Simulation summary

AuIn2Mg5 (Pbam) / r2SCAN meta-GGA / mean Bader charge (Mg): 1.46 e / mean Bader charge (Au): -2.79 e / mean Bader charge (In): -2.25 e
Ag2AlBa (P6_3/mmc) / r2SCAN meta-GGA / mean Bader charge (Ba): 1.25 e / mean Bader charge (Ag): -0.97 e / mean Bader charge (Al): 0.70 e
ReSbO2F8 (P21/c) / r2SCAN+rVV10 / mean Bader charge (Re): 3.15 e / mean Bader charge (Sb): 3.39 e / mean Bader charge (O): -0.64 e / mean Bader charge (F): -0.66 e
Sc2Ti2C3 (C2/m) / r2SCAN meta-GGA / mean Bader charge (Sc): 1.56 e / mean Bader charge (Ti): 1.65 e / mean Bader charge (C): -2.02 e
AgAl3Ca2 (P6_3/mmc) / r2SCAN meta-GGA / mean Bader charge (Ca): 1.30 e / mean Bader charge (Ag): -1.58 e / mean Bader charge (Al): -0.34 e
Ge3La3Zn (Imm2) / r2SCAN meta-GGA / mean Bader charge (La): 1.30 e / mean Bader charge (Zn): -0.41 e / mean Bader charge (Ge): -1.16 e
Eu6O12Ru (R-3) / r2SCAN meta-GGA / mean Bader charge (Eu): 2.08 e / mean Bader charge (Ru): 2.18 e / mean Bader charge (O): -1.22 e
C12H12CrO6 (R3c) / r2SCAN+rVV10 / mean Bader charge (Cr): 1.17 e / mean Bader charge (H): 0.08 e / mean Bader charge (C): 0.42 e / mean Bader charge (O): -1.20 e
NaBa4Bi3O12 (Im-3m) / r2SCAN meta-GGA / mean Bader charge (Na): 0.88 e / mean Bader charge (Ba): 1.62 e / mean Bader charge (Bi): 2.58 e / mean Bader charge (O): -1.26 e
NNb6P2 (C2/m) / r2SCAN meta-GGA / mean Bader charge (Nb): 0.82 e / mean Bader charge (P): -1.60 e / mean Bader charge (N): -1.74 e
Fe2O9Sr3Te (P-3c1) / r2SCAN+U / mean Bader charge (Sr): 1.64 e / mean Bader charge (Fe): 1.91 e / mean Bader charge (Te): 3.42 e / mean Bader charge (O): -1.35 e
Al4LaNiPt2 (R-3m) / r2SCAN meta-GGA / mean Bader charge (La): 1.40 e / mean Bader charge (Ni): -1.10 e / mean Bader charge (Pt): -3.32 e / mean Bader charge (Al): 1.59 e
MoPRh (Pnma) / r2SCAN meta-GGA / mean Bader charge (Mo): 0.86 e / mean Bader charge (Rh): -0.37 e / mean Bader charge (P): -0.49 e
Bi2RhSr (Cmcm) / r2SCAN+rVV10 / mean Bader charge (Sr): 1.42 e / mean Bader charge (Rh): -0.81 e / mean Bader charge (Bi): -0.30 e
Ti2Mn3Ga (P63/mmc) / r2SCAN meta-GGA / mean Bader charge (Ti): 1.15 e / mean Bader charge (Mn): -0.48 e / mean Bader charge (Ga): -0.86 e
GeRb2S4Zn (Fddd) / r2SCAN+rVV10 / mean Bader charge (Rb): 0.84 e / mean Bader charge (Zn): 0.93 e / mean Bader charge (Ge): 1.40 e / mean Bader charge (S): -1.00 e
ClCsCu2I2 (P2_1/m) / r2SCAN+rVV10 / mean Bader charge (Cs): 0.84 e / mean Bader charge (Cu): 0.41 e / mean Bader charge (I): -0.46 e / mean Bader charge (Cl): -0.73 e
C3CrSc2 (Pbam) / r2SCAN meta-GGA / mean Bader charge (Sc): 1.68 e / mean Bader charge (Cr): 1.10 e / mean Bader charge (C): -1.49 e
BaAu5Ga2 (Immm) / r2SCAN meta-GGA / mean Bader charge (Ba): 1.39 e / mean Bader charge (Au): -0.51 e / mean Bader charge (Ga): 0.59 e
N5O2Zr5 (Cm) / r2SCAN meta-GGA / mean Bader charge (Zr): 2.33 e / mean Bader charge (O): -1.40 e / mean Bader charge (N): -1.77 e
C16H13BrO2S (P-1) / r2SCAN+rVV10 / mean Bader charge (C): 0.02 e / mean Bader charge (H): 0.06 e / mean Bader charge (O): -1.24 e / mean Bader charge (S): 1.38 e / mean Bader charge (Br): -0.07 e
Ca3LuSb3 (Cc) / r2SCAN+rVV10 / mean Bader charge (Ca): 1.38 e / mean Bader charge (Lu): 1.65 e / mean Bader charge (Sb): -1.93 e
Sr6InRu2O12 (C2/m) / r2SCAN meta-GGA / mean Bader charge (Sr): 1.60 e / mean Bader charge (In): 1.96 e / mean Bader charge (Ru): 1.97 e / mean Bader charge (O): -1.29 e
O8Sr3Ta2 (C2/c) / r2SCAN meta-GGA / mean Bader charge (Sr): 1.63 e / mean Bader charge (Ta): 2.93 e / mean Bader charge (O): -1.34 e
Ge7Re3 (Cmcm) / r2SCAN meta-GGA / mean Bader charge (Re): -0.23 e / mean Bader charge (Ge): 0.10 e
La2NiZn5 (Cmcm) / r2SCAN meta-GGA / mean Bader charge (La): 1.39 e / mean Bader charge (Ni): -0.90 e / mean Bader charge (Zn): -0.38 e
Nb3TaV (C2/m) / r2SCAN meta-GGA / mean Bader charge (Ta): -0.14 e / mean Bader charge (Nb): -0.02 e / mean Bader charge (V): 0.19 e
PbCeF6 (P2/c) / r2SCAN meta-GGA / mean Bader charge (Pb): 1.68 e / mean Bader charge (Ce): 2.68 e / mean Bader charge (F): -0.73 e
O12ReTm6 (R-3) / r2SCAN meta-GGA / mean Bader charge (Tm): 2.20 e / mean Bader charge (Re): 2.88 e / mean Bader charge (O): -1.34 e
NiZn2Ga (P63/mmc) / r2SCAN meta-GGA / mean Bader charge (Ni): -0.58 e / mean Bader charge (Zn): 0.20 e / mean Bader charge (Ga): 0.18 e
Ge4Ir2La3 (C2/m) / r2SCAN meta-GGA / mean Bader charge (La): 1.59 e / mean Bader charge (Ir): -1.40 e / mean Bader charge (Ge): -0.49 e
FeSi-type GaPd / r2SCAN meta-GGA / mean Bader charge (Pd): -0.55 e / mean Bader charge (Ga): 0.55 e